RbGdTe2 (space group R-3m) was studied in r²SCAN, where its cell volume (hexagonal axes) equals 459.4 Å³ and its number of atoms in the cell equals 12. Al2B2N3As (space group Amm2) was studied in PET-OMAD-S (machine-learned potential), where its cell volume (Z = 2) equals 182.5 Å³. K5Pt2H2S4O12Cl4F (space group Cm) was studied in r²SCAN, where its cell volume (60 atoms) equals 1106 Å³. Within LDA, ordered TiPdGe0.5Si0.5 (space group R3m) is found to have a cell volume (hexagonal axes) of 292.6 Å³ and a number of atoms in the cell of 18. Within PET-MAD-S 1.6 (machine-learned potential), ordered Hf0.5Ti0.5O2 (space group P2_1/c) is found to have a cell volume of 137.4 Å³ and a number of atoms in the cell of 12. Ag5Cu2Au (space group P1) was studied in MACE-MPA-0 (machine-learned potential), where its cell volume equals 265.9 Å³ and its number of atoms in the cell equals 16. Within r²SCAN+rVV10, BAl2InN3P (space group Amm2) is found to have a cell volume of 195.5 Å³ and a number of formula units Z of 2. Within r²SCAN+U, Ag3Cu5O4 (space group C2/m) is found to have a cell volume (24 atoms) of 352.1 Å³. Within r²SCAN, LiAgZnSiSe4 (space group I-4) is found to have a cell volume of 372.3 Å³ and a number of formula units Z of 2. Within OFR2, MnPd2Ga (space group Fm-3m) is found to have a cell volume of 227.7 Å³ and a number of formula units Z of 4. TiO2 (anatase) was studied in PET-OMat-S (machine-learned potential), where its cell volume equals 140.7 Å³ and its number of formula units Z equals 4. RuSnSi2As5 (space group Pbca) was studied in r²SCAN+rVV10, where its cell volume (Z = 8) equals 1513 Å³. Within PBEsol, ordered In0.8Al0.2P0.2Sb0.8 (space group R3m) is found to have a cell volume (hexagonal axes, 30 atoms) of 947.0 Å³. LaNi4Rh (space group Cmmm) was studied in r²SCAN, where its cell volume equals 175.9 Å³ and its number of formula units Z equals 2. Within r²SCAN, Ba3OS2 (space group P-3m1) is found to have a cell volume (Z = 1) of 171.8 Å³. HgCd5S4Te2 (space group P3m1) was studied in AM05, where its cell volume (12 atoms) equals 341.9 Å³.